Simulation summary

Compound  Space group  Method  Remark  Magnetic moment [μB per formula unit]
NaAg₈Al₄  I4/mmm  r2SCAN+rVV10  -  0.00
D019 Mn3Ga  P63/mmc  HSE12s  -  13.30
LaSbOSe₂  P2₁/c  DFT (r2SCAN)  -  0.00
chalcopyrite MgSnP₂  -  r2SCAN+rVV10  -  0.00
Mn₅W(PO₄)₆  P1  r2SCAN+U  -  3.00
dicobalt boride  I4/mcm  hybrid DFT (HSE06)  -  2.94
ZrWO4  R-3m  r2SCAN+U  -  0.00
RbSbOF₄  Imma  DFT (r2SCAN)  -  0.00
SmZn₂  Imma  DFT (PBE)  4f moments left out  0.00
ZrVI₆  P3̄1m  r2SCAN+rVV10  other calculations of this phase find no net moment  3.00
LiYSn  F-43m  DFT (PBE)  -  0.00
tetrairon mononitride  Pm3̄m  DFT (PBE)  -  8.37